| Crystal | Symmetry | System | Functional | Remark | Result |
|---|---|---|---|---|---|
| Li2CdThTe4 | P2/m | - | r2SCAN+SOC | doubtful: it includes the strain energy of another functional's geometry | formation energy per atom -1.07 eV atom⁻¹ |
| CaSi6N8 | Imm2 | - | r2SCAN | - | convex hull distance ΔE_hull 43 meV per atom; crystal binding energy relative to isolated atoms 5.82 eV atom⁻¹; volumetric mass density 3.03 g/cc |
| SrRh2Ga2 | Fddd | holes | r2SCAN with spin–orbit coupling | The undoped crystal's own electrons and holes change the coefficient by 10 μV/K or more up to 10¹⁹ per cm³ at 300 K, up to 10²⁰ at 600 K and up to 10²¹ at 900 K, and the second set's often at heavier doping and lower temperature too. Those values, of which some even have their sign reversed, hang on the gap, and on giving electrons and holes the same relaxation time. HSE06 gives these bands a gap of 0.05 eV | Seebeck coefficient at room temperature and a carrier concentration of 1e+18 cm⁻³ -61 μV K⁻¹; Seebeck coefficient at room temperature and a carrier concentration of 1e+19 cm⁻³ 57 μV K⁻¹; Seebeck coefficient at room temperature and a carrier concentration of 1e+20 cm⁻³ 131 μV K⁻¹; Seebeck coefficient at room temperature and a carrier concentration of 1e+21 cm⁻³ 66 μV K⁻¹ |
| (100) TiVW surface | No. 129 | 6.2 Å film | HSE06 | doubtful: it includes the strain energy of another functional's geometry | E_surf 2.72 J/m2 |